At the PBEsol level, vanadium niobium nitride (VNbN2) [P-6m2] shows a unit cell volume of 37.70 Å³, a number of atoms in the cell of 4 and a volume per atom of 9.425 Å³.
At the PBE level, Ga3AlO6 [Cm] shows a volume of the unit cell of 217.0 Å³ and a number of atoms in the cell of 20.
According to r2SCAN, GeSi2 [P6222] has a cell volume V (9 atoms) of 145.9 Å³.
At the r²SCAN+rVV10 level, the Ti-Ni-Bi compound Ti2Ni3Bi3 [P4/m] shows a cell volume V of 1510 Å³ and a number of atoms in the cell of 80.